Calculated properties

According to r²SCAN with HSE06 band edges, Ge on Hg's site in Hg2Ge2AsP3 [C2] (in the growth that favours it most) has a defect formation energy E^f for a mid-gap Fermi level of 0.56 eV.

At the r²SCAN+U level, CoO2 [#60] shows a maximum local moment m_max of 0.36 μ_B, a saturation magnetization of 0.46 T, a magnitude of the spin polarization at the Fermi level of 100 % and an energy by which FM order is favored over the best competing order of 25.4 meV per magnetic atom.

According to DFT (r2SCAN), La2Zn17 [#166] has a ρλ along the worst axis of 22.3 ×10⁻¹⁶ Ω m².

At the r²SCAN+rVV10 with HSE06 band edges level, Fm-3m MgO(100) on Fm-3m CdO(100) shows an E_v(film) - E_v(substrate) of -0.633 eV and an E_c(film) - E_c(substrate) of 5.18 eV.

According to DFT (r2SCAN), K2TlGa3F12 [#166] has a zz component of the K electric-field-gradient tensor in its principal axis system of -1.55 ×10²¹ V/m², a K quadrupolar asymmetry parameter η_Q of 0.00, a K quadrupolar coupling magnitude of 2.26 MHz, a position of the highest-frequency peak in the potassium NQR spectrum of 1.13 MHz, a zz component of the Tl electric-field-gradient tensor in its principal axis system of 5.94 ×10²¹ V/m² and a Tl quadrupolar asymmetry parameter η_Q of 0.00.

According to DFT (r2SCAN), Rb3Ag2HP4O14 [#2] has a conduction-band effective mass of 3.10 m₀.

At the PBE0 level, a vacant Si site paired with the H interstitial in zircon (ZrSiO4) (remark: the host may rearrange around v_Si–H_i(+1); the host may rearrange around v_Si–H_i(0)) shows a (0/+1) CTL above the VBM of 2.38 eV.

According to r²SCAN+U+rVV10, Rb2VBr4 [#139] has a magnetization M of 0.0 Bohr magnetons per atom.

At the DFT (r2SCAN) level, Rb2In2B2P4O16(OH)2 [#2] shows a static relative permittivity of 6.

At the DFT (r2SCAN) level, La3ZnAl3 [#12] shows a plasma energy of 1.80 eV, an rms band velocity at the Fermi level of 2.39 ×10⁵ m/s, a product of electrical resistivity ρ and carrier mean free path λ of 40.0 ×10⁻¹⁶ Ω m², an ω_p,min of 1.67 eV, a maximum Drude plasma frequency of 1.99 eV and a resistivity–mean free path product along the best axis of 35.4 ×10⁻¹⁶ Ω m².

At the DFT (r2SCAN) level, Ni5Zn3 [#65] shows a shear modulus G of 68.3 GPa, a modulus of elasticity of 182 GPa, a negative ratio of transverse to axial strain of 0.33, a density ρ of 9.01 g/cm^3, a bulk modulus (K) of 180 GPa and an A^U of 3.0.

According to DFT (r2SCAN), Zn3WN4 [Pmn21] has a high-frequency dielectric constant ε_∞ of 6.34, an ionic permittivity of 5.98, a refractive index of 2.52, a birefringence magnitude of 0.094, an electronic zero-frequency reflectivity R(0) of 0.186 and an electronic contribution to the polarizability of 14.9 Å³ per formula unit.